Crystal; Symmetry; Case; Functional; V/N [Å³ per atom]
CdPbTe2; P4/mmm; -; WC; 30.3
rhombohedral CsK3BeBi2 intermetallic; R3m, rhombohedral; -; DFT-PBEsol; 43.5
trigonal GaAl5P6 (gallium aluminum phosphide); P31m, trigonal; +0.5% [11-20] uniaxial strain; SevenNet-l3i5 (machine-learned potential); 20.9
Sr2SiO4; I4/mmm; -; DFT-r2SCAN; 12.0
monoclinic V2AtCl5; Pm, monoclinic; -; r²SCAN+U+rVV10; 27.1
PdAu6Al; Amm2; -; DFT-r2SCAN; 16.8
Hf0.5Zr0.5N; Fm-3m, cubic; substitutionally disordered alloy; DFT-r2SCAN; 11.8
Tl2PbPu3O12; C2; -; DFT-r2SCAN; 16.9